Simulation summary

BaZnSiO4 (barium zinc orthosilicate) in P63, #173 / HSE / calculated band gap 5.47 eV
a-Sn0.65In0.35O1.825 / r2SCAN+rVV10 (remark: a learned potential made the glass) / average BEC of In 3.38 e / average BEC of O -2.10 e / average BEC of Sn 4.11 e
a-In0.38Al0.29Sn0.17Ga0.16O1.585 / r2SCAN+rVV10 (remark: a learned potential made the glass) / specific heat capacity in the harmonic approximation at 100 K 0.174 kJ/(kg K) / specific heat capacity in the harmonic approximation at 150 K 0.265 kJ/(kg K) / specific heat capacity in the harmonic approximation at 200 K 0.339 kJ/(kg K) / specific heat capacity in the harmonic approximation at 250 K 0.396 kJ/(kg K) / specific heat capacity in the harmonic approximation at 300 K 0.439 kJ/(kg K) / specific heat capacity in the harmonic approximation at 400 K 0.494 kJ/(kg K)
Sc3Ni8Pt in R3m, #160 / r2SCAN + spin-orbit coupling / orbital magnetic moment of platinum with spins along c 0.032 Bohr magnetons / orbital moment per Pt atom (M ∥ a) 0.035 Bohr magnetons
SrTa2Nb2O11 in Cm, #8 / GGA-PBEsol (remark: doubtful) / hole effective mass mh* harmonically averaged over directions 3.583 m₀
CrFe2Ni in I4/mmm, #139 / r²SCAN / lightness (L*) 82 / a* coordinate in CIELAB color space 1 / b* 0.00 / chroma C* 1
alpha-gallium / r²SCAN / orbital-resolved DOS at EF for Ga 4s (eV⁻¹ per Ga atom) 0.027 / orbital-resolved DOS at EF for Ga 4p (eV⁻¹ per Ga atom) 0.13
Zr3Ni4Sb2As2 in I-42m, #121, at 600 kelvin / r²SCAN / κL ∥ a (within one 100 nm grain) 2.7 W/(m·K) / single-grain lattice thermal conductivity κl (b axis, 100 nm grain) 2.7 W/(m·K) / κL along c in a single 100 nm grain 2.5 W/(m·K)
ottemannite tin sesquisulfide in Pnma, #62, at 600 kelvin / r2SCAN+rVV10 / κL,b 2.2 W/(m·K)
La4BiTeSe2 in P2/m, #10 / r2SCAN+rVV10 / DOS-weighted average of E − EF over occupied Bi 6p states -2.26 eV / electron occupation of the 5s subshell per tellurium atom 1.6 / DOS-weighted average of E − EF over occupied Te 5s states -12.07 eV / electron occupation of the 5p subshell per tellurium atom 4.4 / DOS-weighted average of E − EF over occupied Te 5p states -3.78 eV / electron occupation of the 4p subshell per selenium atom 4.4
Cu3Ni(OH)6Br2 in R-3m, #166 / r2SCAN+U / E_hull 0.0 meV per atom / crystal density 4.30 g cm⁻³
CsCuS3 in C2/c, #15 / r2SCAN+rVV10 / E_hull 52 meV per atom / crystal binding energy relative to isolated atoms 3.43 eV/atom / crystal density 3.96 g cm⁻³